Simulation summary

YAgSSe in #35 by r²SCAN+D3(BJ)-ATM → relative energy vs. the P21 polymorph 0.23 meV atom⁻¹